Simulation summary

Within HSE, Ta2Rh2GaAl in P-6m2 is found to have a density of states within about 0.2 eV of the Fermi level of 0.337 states/eV per atom.

Within r²SCAN, ordered Sr$_{0.5}$Ca$_{1.5}$Si in Pmc2$_1$, No. 26 (at 300 K) is found to have a cubic forces at classical thermal displacements percent of harmonic of 17, a four phonon percent of heat carrying phonons scattering of 9 and a tunnelling percent of conductivity of 13.

Within r²SCAN, CoTiB in Pnma, No. 62 is found to have a mean interband ε2 from 800 to 2500 nm of 38.

VLa$_3$PbO$_8$ in Cmcm, No. 63 (at 600 K) was studied in r²SCAN, where its cubic forces at classical thermal displacements percent of harmonic equals 23, its four phonon percent of heat carrying phonons scattering equals 16 and its tunnelling percent of conductivity equals 36.